Simulation summary

crystal & space group & theory & result \\
\hline
YNb3Al8 & R3m & r2SCAN+SOC & cell volume (hexagonal axes, 36 atoms) 605.1 Å³; volume per atom 16.81 Å³ \\
Hg$_{2}$Li$_{3}$SbO$_{6}$ & C2/m, #12 & AM05 & cell volume 283.9 Å³; number of formula units Z 2 \\
AlGaO$_{3}$ & R32, #155 & PBE & cell volume (hexagonal axes, 30 atoms) 283.8 Å³ \\
Ni$_{3}$CoPd$_{2}$Ir$_{2}$Si$_{4}$ & Fmm2, #42 & PBEsol & cell volume (Z = 4) 586.9 Å³ \\
FeF$_{3}$ (iron(III) fluoride) & P$\bar{3}$1c, #163 & r2SCAN+U & cell volume (Z = 4) 192.0 Å³ \\
Ca3AgZn & P21/m & revTPSS & cell volume 286.1 Å³; number of atoms in the cell 10 \\
CdAgTeBr & R3m, #160 & r2SCAN+rVV10 & cell volume (hexagonal axes, 12 atoms) 389.5 Å³; volume per atom 32.46 Å³ \\
Ga$_{4}$InAlAs$_{6}$ & Cm, #8 & r2SCAN & cell volume 567.7 Å³; number of formula units Z 2 \\